Calculated properties

BEEF-vdW gives CO₂ (Fm-3m) (at a pressure of 4 GPa) an electronic density of states near the Fermi level (within about 0.2 eV) of 0.768 states/eV per atom, a ⟨v_F⟩ of 3.638 10⁵ m/s and an enthalpy difference with respect to the P42/mnm structure of 3564 meV per atom.
GGA-PBEsol predicts that the (11-20) surface of PdNiIn2Bi (P3m1) (8.9 Å film) has an electronic density of states near the Fermi level (within about 0.2 eV) of 0.497 states/eV per atom.
r2SCAN+rVV10 predicts that the (100) surface of Y2Zn2Al (P4/mbm) (10.4 Å film) has an electronic density of states near the Fermi level (within about 0.2 eV) of 0.895 states/eV per atom.
r2SCAN+SOC predicts that HfTaGe (Fmmm) has an electronic density of states near the Fermi level (within about 0.2 eV) of 0.510 states/eV per atom.
r²SCAN gives the (100) surface of Zr3Cr2N5 (C2/m) (4.4 Å film) (remark: doubtful: the cell isn't fully relaxed) an electronic density of states near the Fermi level (within about 0.2 eV) of 0.380 states/eV per atom, a spin polarization P close to the Fermi level of -1.23 % and a maximum local spin moment of 2.679 μB.
SCAN+rVV10 predicts that Fe7Ge (Fm-3m) has an electronic density of states near the Fermi level (within about 0.2 eV) of 0.680 states/eV per atom, a spin polarization P close to the Fermi level of -45.40 % and a maximum local spin moment of 2.856 μB.
r2SCAN+rVV10 gives Co₃CuAl₄(110) surface (P4/mmm) (d_slab = 4.0 Å) an electronic density of states near the Fermi level (within about 0.2 eV) of 0.880 states/eV per atom.
HSE06+D3(BJ) predicts that Pt₃TeSSe₄ (P3m1) (remark: doubtful: it relaxed to a cell whose proportions differ from the given one's by over 8%) has an electronic density of states near the Fermi level (within about 0.2 eV) of 0.224 states/eV per atom, a G_H of 53.13 GPa, a Young's modulus (Voigt–Reuss–Hill average) of 130.3 GPa, a C11 of 228.3 GPa, a C12 of 68.92 GPa and a C13 of 51.07 GPa.